Simulation summary

Q: What does r²SCAN give for Sc3Zn4Ga4 (Immm, orthorhombic)?
A: The energy above hull is 54 meV/atom, the cohesive energy is 3.14 eV/atom, the states at Fermi level is 0.45 per eV per atom, the unenhanced Sommerfeld coefficient is 11.7 mJ/(mol K²) and the density is 6.03 g/cm³.

Task: estimate the r²SCAN result for Pd8As2Se (C2/m, monoclinic).
Answer: energy above hull 46 meV/atom, cohesive energy 4.03 eV/atom, states at Fermi level 0.53 per eV per atom, unenhanced Sommerfeld coefficient 13.8 mJ/(mol K²) and density 10.39 g/cm³

Task: estimate the r²SCAN result for YbSn(PO4)2 (C2/c, monoclinic).
Answer: energy above hull 86 meV/atom, cohesive energy 5.42 eV/atom, states at Fermi level 0.38 per eV per atom, unenhanced Sommerfeld coefficient 10.8 mJ/(mol K²), density 5.28 g/cm³ and formation energy with spin-orbit coupling -2.516 eV/atom

Task: estimate the r2SCAN+rVV10 result for Ca2BiSb2 (P4/mbm).
Answer: energy above hull 82 meV/atom, cohesive energy 3.30 eV/atom, states at Fermi level 0.53 per eV per atom, unenhanced Sommerfeld coefficient 6.25 mJ/(mol K²), density 5.87 g/cm³ and formation energy with spin-orbit coupling -0.782 eV/atom

Q: What does r²SCAN give for Nb15In (Pm-3m, cubic)?
A: The energy above hull is 6 meV/atom, the cohesive energy is 6.19 eV/atom, the states at Fermi level is 1.15 per eV per atom, the unenhanced Sommerfeld coefficient is 43.5 mJ/(mol K²) and the density is 8.58 g/cm³.

Task: estimate the r²SCAN result for FeCo7 (Immm, orthorhombic).
Answer: energy above hull 1 meV/atom, cohesive energy 4.77 eV/atom, states at Fermi level 0.83 per eV per atom, unenhanced Sommerfeld coefficient 15.60 mJ/(mol K²) and density 8.78 g/cm³

Task: estimate the r²SCAN result for Y3AgSn3 (C2/m, monoclinic).
Answer: energy above hull 43 meV/atom, cohesive energy 4.30 eV/atom, states at Fermi level 0.49 per eV per atom, unenhanced Sommerfeld coefficient 8.05 mJ/(mol K²), density 6.68 g/cm³ and formation energy with spin-orbit coupling -0.731 eV/atom

Q: What does r²SCAN give for HfCoCuAl (F-43m, cubic)?
A: The energy above hull is 57 meV/atom, the cohesive energy is 5.05 eV/atom, the states at Fermi level is 0.25 per eV per atom, the unenhanced Sommerfeld coefficient is 2.40 mJ/(mol K²), the density is 9.52 g/cm³ and the formation energy with spin-orbit coupling is -0.408 eV/atom.

Task: estimate the r2SCAN+rVV10 result for Ba2Sr4As3O2 (I4/mmm, tetragonal).
Answer: energy above hull 83 meV/atom, cohesive energy 4.39 eV/atom, states at Fermi level 0.48 per eV per atom, unenhanced Sommerfeld coefficient 12.3 mJ/(mol K²) and density 4.73 g/cm³

Task: estimate the r²SCAN result for SrPdAu11 (C2/m, monoclinic).
Answer: energy above hull 12 meV/atom, cohesive energy 3.59 eV/atom, states at Fermi level 0.27 per eV per atom, unenhanced Sommerfeld coefficient 8.2 mJ/(mol K²), density 15.73 g/cm³ and formation energy with spin-orbit coupling -0.238 eV/atom

Q: What does r2SCAN+rVV10 give for SrYbAsI (R3m)?
A: The energy above hull is 35 meV/atom, the cohesive energy is 3.81 eV/atom, the states at Fermi level is 0.44 per eV per atom, the unenhanced Sommerfeld coefficient is 4.20 mJ/(mol K²), the density is 6.06 g/cm³ and the formation energy with spin-orbit coupling is -1.612 eV/atom.

Task: estimate the r²SCAN result for YNiAl2 (Cmmm, orthorhombic).
Answer: energy above hull 77 meV/atom, cohesive energy 4.59 eV/atom, states at Fermi level 0.60 per eV per atom, unenhanced Sommerfeld coefficient 5.64 mJ/(mol K²) and density 4.55 g/cm³

Q: What does r²SCAN give for Sc5NiPd2 (Pbam, orthorhombic)?
A: The energy above hull is 50 meV/atom, the cohesive energy is 4.69 eV/atom, the states at Fermi level is 0.83 per eV per atom, the unenhanced Sommerfeld coefficient is 15.60 mJ/(mol K²) and the density is 5.39 g/cm³.

Task: estimate the r²SCAN result for Y2ScCu (P4mm, tetragonal).
Answer: energy above hull 83 meV/atom, cohesive energy 4.10 eV/atom, states at Fermi level 0.93 per eV per atom, unenhanced Sommerfeld coefficient 8.72 mJ/(mol K²) and density 4.73 g/cm³

Task: estimate the r²SCAN result for HfRh4Zn2Ge (P4/mmm, tetragonal).
Answer: energy above hull 0.0 meV/atom, cohesive energy 5.12 eV/atom, states at Fermi level 0.20 per eV per atom, unenhanced Sommerfeld coefficient 3.76 mJ/(mol K²), density 11.58 g/cm³ and formation energy with spin-orbit coupling -0.749 eV/atom

Task: estimate the r2SCAN+rVV10 result for In4AlS6 (Cc, monoclinic).
Answer: energy above hull 106 meV/atom, cohesive energy 3.72 eV/atom, states at Fermi level 0.15 per eV per atom, unenhanced Sommerfeld coefficient 3.8 mJ/(mol K²) and density 4.05 g/cm³

Task: estimate the r²SCAN result for Au8ZnAl2 (C2/m, monoclinic).
Answer: energy above hull 42 meV/atom, cohesive energy 3.47 eV/atom, states at Fermi level 0.19 per eV per atom, unenhanced Sommerfeld coefficient 5.1 mJ/(mol K²), density 14.73 g/cm³ and formation energy with spin-orbit coupling -0.201 eV/atom

Q: What does r²SCAN give for HfVAl (Cmcm, orthorhombic)?
A: The energy above hull is 71 meV/atom, the cohesive energy is 5.16 eV/atom, the states at Fermi level is 0.55 per eV per atom, the unenhanced Sommerfeld coefficient is 3.90 mJ/(mol K²), the density is 8.26 g/cm³ and the formation energy with spin-orbit coupling is -0.285 eV/atom.

Q: What does r²SCAN give for Nb4Fe2In5 (P2/m, monoclinic)?
A: The energy above hull is 75 meV/atom, the cohesive energy is 4.30 eV/atom, the states at Fermi level is 0.37 per eV per atom, the unenhanced Sommerfeld coefficient is 9.5 mJ/(mol K²) and the density is 8.55 g/cm³.

Q: What does r²SCAN give for ZrTi2C2 (R-3m)?
A: The energy above hull is 96 meV/atom, the cohesive energy is 6.86 eV/atom, the states at Fermi level is 0.58 per eV per atom, the unenhanced Sommerfeld coefficient is 6.80 mJ/(mol K²) and the density is 5.21 g/cm³.

Q: What does r2SCAN+rVV10 give for TiSeS (P21/m)?
A: The energy above hull is 1 meV/atom, the cohesive energy is 4.97 eV/atom, the states at Fermi level is 0.08 per eV per atom, the unenhanced Sommerfeld coefficient is 0.57 mJ/(mol K²) and the density is 4.22 g/cm³.

Q: What does r²SCAN give for Zr2Rh3Al (P63/mmc)?
A: The energy above hull is 85 meV/atom, the cohesive energy is 6.12 eV/atom, the states at Fermi level is 0.66 per eV per atom, the unenhanced Sommerfeld coefficient is 9.30 mJ/(mol K²) and the density is 8.80 g/cm³.

Q: What does r²SCAN give for LaGa3Al (I4mm, tetragonal)?
A: The energy above hull is 31 meV/atom, the cohesive energy is 3.73 eV/atom, the states at Fermi level is 0.33 per eV per atom, the unenhanced Sommerfeld coefficient is 3.90 mJ/(mol K²) and the density is 6.01 g/cm³.

Task: estimate the r2SCAN+U result for Ce3UO8 (R-3m, rhombohedral).
Answer: energy above hull 3 meV/atom, states at Fermi level 0.44 per eV per atom, unenhanced Sommerfeld coefficient 12.5 mJ/(mol K²), density 8.02 g/cm³ and states at Fermi level with spin-orbit coupling 0.47 per eV per atom